DFT results

* InHgMgLi in F-43m: r²SCAN conventional cell volume (Z = 4) 319.4 Å³
* AlScCaSiO6 in P21/c: r²SCAN volume of the unit cell 468.0 Å³, number of formula units Z 4, volume per atom 11.70 Å³
* CrWO6 in P4/mmm: MACE-MPA-0 (machine-learned potential) unit cell volume (8 atoms) 110.2 Å³, volume per atom 13.78 Å³
* TiBr2Cl in Ama2: DFT-LDA unit cell volume (16 atoms) 384.4 Å³
* Rh3Co2Al5 in C2/m: SevenNet-0 (machine-learned potential) unit cell volume 258.4 Å³, number of formula units Z 2
* Fe8Mo3Hf in P3m1: r²SCAN cell volume (Z = 1) 161.3 Å³, volume per atom 13.44 Å³
* PbTiO3 (lead(II) titanate) in Amm2: GGA-PBE unit cell volume 130.6 Å³, number of atoms in the cell 10
* Al2Sc2Li3B2 in P-6m2: GGA-PBE unit cell volume (9 atoms) 149.9 Å³
* AlOsO4 in P21/c: optPBE-vdW unit cell volume (12 atoms) 122.2 Å³
* Ta3HfCu3O11 in Cc: r²SCAN+U unit cell volume 857.5 Å³, number of atoms in the cell 72
* Mg2Pt4Y3Ca in C2: r²SCAN unit cell volume 432.2 Å³, number of atoms in the cell 20, volume per atom 21.61 Å³
* BeIF in Cmc21: HSE06+D3 cell volume (Z = 4) 265.2 Å³
* CuAl in P4/nmm: EAM (force field) (remark: doubtful: it relaxed to a cell whose proportions differ from the given one's by over 8%) unit-cell volume (Z = 2) 57.95 Å³
* RhAgCu2 in Pmm2: GGA-PBEsol unit cell volume 106.6 Å³, number of atoms in the cell 8
* CsVOF3 in P4bm: r²SCAN+rVV10 unit cell volume 190.1 Å³, number of atoms in the cell 12
* InAl2As2Sb in Pm: DFT-LDA unit cell volume (12 atoms) 309.0 Å³